First-principles data

Crystal  Space group  Theory  Result
rhombohedral CdZnS2  No. 160  DFT (LDA)  conventional cell volume (hexagonal axes) 257.3 Å³; number of formula units Z 3
trigonal Sc4Ni6SiGe  No. 164  PET-OMat-S (machine-learned potential)  conventional cell volume (12 atoms) 168.7 Å³
rhombohedral Sn7S5SeTe  No. 160  PBE0  conventional cell volume (hexagonal axes) 1133 Å³; number of atoms in the cell 42
orthorhombic TaOsAs  No. 62  r²SCAN+rVV10  conventional cell volume (Z = 4) 183.5 Å³; volume per atom 15.29 Å³
trigonal Hg8WSSe6  No. 156  rVV10  conventional cell volume 501.5 Å³; number of formula units Z 1
rhombohedral Y5Ti3Sb8  No. 166  DFT (r2SCAN)  conventional cell volume (hexagonal axes, Z = 3) 1277 Å³
monoclinic Li4Sr3Sn2N6  No. 12  DFT (r2SCAN)  conventional cell volume 435.0 Å³; number of formula units Z 2; volume per atom 14.50 Å³
BaWO3  Pm-3m  AM05  conventional cell volume 64.97 Å³; number of atoms in the cell 5
monoclinic Ba4Tl3InBi2As2  No. 8  DFT-PBEsol  conventional cell volume 854.3 Å³; number of formula units Z 2; volume per atom 35.60 Å³
rhombohedral Dy3S2  No. 166  DFT (r2SCAN)  conventional cell volume (hexagonal axes, 15 atoms) 356.8 Å³
orthorhombic PbBiO2I  No. 65  hybrid DFT (HSE06)  conventional cell volume 456.2 Å³; number of formula units Z 4
monoclinic AuCrSe4  No. 10  DFT (r2SCAN)  conventional cell volume 136.1 Å³; number of atoms in the cell 6; volume per atom 22.69 Å³
tetragonal SrAl2S4  No. 97  PET-OMat-S (machine-learned potential)  conventional cell volume (14 atoms) 336.5 Å³
WC-type VN  -  DFT (r2SCAN)  conventional cell volume 16.96 Å³; number of atoms in the cell 2
tetragonal HfIn2Tl  No. 119  OFR2  conventional cell volume (8 atoms) 177.0 Å³
wurtzite GaAs  -  PET-OMAD-S (machine-learned potential)  conventional cell volume 90.86 Å³; number of atoms in the cell 4
orthorhombic CuZn3InS5  No. 20  r²SCAN+rVV10  conventional cell volume (Z = 4) 798.8 Å³; volume per atom 19.97 Å³
tetragonal NbRuPt2  No. 123  PET-MAD-S 1.6 (machine-learned potential)  conventional cell volume (4 atoms) 60.48 Å³
BaGa2Te4  P4/nbm  PET-OMAD-S (machine-learned potential)  conventional cell volume (14 atoms) 469.0 Å³
trigonal NaVWCl6  No. 149  r²SCAN+U  conventional cell volume (Z = 1) 235.3 Å³
hexagonal Ti6BeSb2  No. 189  DFT (r2SCAN)  conventional cell volume (Z = 1) 155.4 Å³
Sc3ZrCu4  Im-3m  DFT (r2SCAN)  conventional cell volume 273.0 Å³; number of atoms in the cell 16
trigonal MgBe2As2  No. 164  vdW-DF2  conventional cell volume (5 atoms) 84.86 Å³
rhombohedral Ba2Sn3O8  No. 166  DFT (r2SCAN)  conventional cell volume (hexagonal axes, 39 atoms) 638.4 Å³